r²SCAN+U predicts that Cs₃Co₃FeO₈ [P4̄, tetragonal] has a lead of parallel spins over the best other order of -415 meV per magnetic atom.
PBEsol, harmonic predicts that LuCl3 [P63/mmc] has a lowest optical phonon at Γ (negative if imaginary) by PBEsol of -54 cm⁻¹, a highest phonon at Γ without the LO shift by PBEsol of 287 cm⁻¹, a lowest phonon among the waves that double the cell (negative if imaginary) by PBEsol of -53 cm⁻¹, a most imaginary phonon (negative, or 0 if there is none) by PBEsol of -54 cm⁻¹ and a top of the phonon spectrum by PBEsol of 287 cm⁻¹.
GGA-PBE predicts that ordered Mg₀.₅Zn₀.₅S₀.₅Se₀.₅ [Pmm2, orthorhombic] (+1.6% biaxial strain in the (010) plane) has a theoretical smallest direct gap of 1.860 eV.
PET-OMat-S (machine-learned potential) gives CoNi₇Si₄ [P3̄m1, trigonal] a volume of 10.9 Å³/atom.